Computed values

Formula & Symmetry & System & Functional & Result & measured \\
\hline
cubic Ba$_2$YbSbO$_6$ & No. 225 & calculated at 600 K & DFT (r2SCAN) & 50% thermal conductivity accumulation frequency at 100 nm grain size 81 cm^-1; 90% thermal conductivity accumulation frequency at 100 nm grain size 205 cm^-1 & - \\
A15 W & - & -1.2% isotropic strain within the (110) plane & hybrid DFT (HSE06) & calculated energy band gap 0.00 eV & unstrained W (β, Pm-3n): band gap = 0 eV (a metal, no gap) \\
orthorhombic Ti$_2$ZnN & No. 63 & - & DFT (r2SCAN) & unscreened intraband plasma energy 3.08 eV; lowest unscreened intraband plasma energy over electric-field directions 2.47 eV; ħω of the lowest plasmon 15.73 eV; solar absorptance at zero transmittance 45 %; visible transmittance T$_{vis}$ at a film thickness of 10 nm 23 %; spectral width of the indefinite-permittivity range 0.00 eV & - \\
GaN & - & Sc-on-Ga substitution next to a Sn-on-Ga substitution ($\mathrm{Sc_{Ga}}$–$\mathrm{Sn_{Ga}}$) & hybrid DFT (HSE06) & binding energy E$_b$ (> 0 is attractive) for Fermi level at the valence band maximum 0.00 eV; binding energy E$_b$ (> 0 is attractive) for Fermi level in the middle of the gap 0.00 eV; binding energy E$_b$ (> 0 is attractive) for Fermi level at the conduction band minimum 0.00 eV; binding energy E$_b$ (> 0 is attractive) for neutral defects 0.00 eV & - \\